When amorphous Fe57Co21B17C5 is calculated with DFT-r2SCAN (remark: a learned potential made the glass), the harmonic heat capacity at 100 K is 0.236 J/g·K, the harmonic heat capacity at 150 K is 0.333 J/g·K, the harmonic heat capacity at 200 K is 0.393 J/g·K, the harmonic heat capacity at 250 K is 0.431 J/g·K, the harmonic heat capacity at room temperature is 0.457 J/g·K and the harmonic heat capacity at 400 K is 0.487 J/g·K.
When amorphous Fe59B24Ni17 is calculated with DFT-r2SCAN (remark: a learned potential made the glass), the harmonic heat capacity at 500 K is 0.513 J/g·K and the harmonic heat capacity at 600 K is 0.523 J/g·K.
When amorphous Si0.75Al0.25O0.8N0.71 is calculated with r2SCAN+rVV10 (remark: a learned potential made the glass), the harmonic heat capacity at 500 K is 0.972 J/g·K and the harmonic heat capacity at 600 K is 1.04 J/g·K.
We ran r2SCAN+rVV10 on amorphous Ge21S65Te14 (remark: a learned potential made the glass) and found that its harmonic heat capacity at 500 K is 0.443 J/g·K and its harmonic heat capacity at 600 K is 0.448 J/g·K.
When amorphous Co40Fe29B26Ta5 is calculated with DFT-r2SCAN (remark: a learned potential made the glass), the harmonic heat capacity at 100 K is 0.203 J/g·K, the harmonic heat capacity at 150 K is 0.292 J/g·K, the harmonic heat capacity at 200 K is 0.347 J/g·K, the harmonic heat capacity at 250 K is 0.384 J/g·K, the harmonic heat capacity at room temperature is 0.408 J/g·K and the harmonic heat capacity at 400 K is 0.436 J/g·K.
We ran r2SCAN+rVV10 on amorphous Si0.7B0.23Ca0.07O1.34N0.31 (remark: a learned potential made the glass; the cells have voids) and found that its harmonic heat capacity at 500 K is 0.999 J/g·K and its harmonic heat capacity at 600 K is 1.07 J/g·K.
We ran DFT-r2SCAN on amorphous Fe74B13Sc13 (remark: a learned potential made the glass) and found that its harmonic heat capacity at 100 K is 0.251 J/g·K, its harmonic heat capacity at 150 K is 0.348 J/g·K, its harmonic heat capacity at 200 K is 0.403 J/g·K, its harmonic heat capacity at 250 K is 0.435 J/g·K, its harmonic heat capacity at room temperature is 0.456 J/g·K and its harmonic heat capacity at 400 K is 0.479 J/g·K.
We ran r2SCAN+rVV10 on amorphous Y2O3-doped ZrO2 (4.7 mol% Y2O3) (remark: a learned potential made the glass) and found that its harmonic heat capacity at 100 K is 0.174 J/g·K, its harmonic heat capacity at 150 K is 0.278 J/g·K, its harmonic heat capacity at 200 K is 0.359 J/g·K, its harmonic heat capacity at 250 K is 0.417 J/g·K, its harmonic heat capacity at room temperature is 0.459 J/g·K and its harmonic heat capacity at 400 K is 0.512 J/g·K.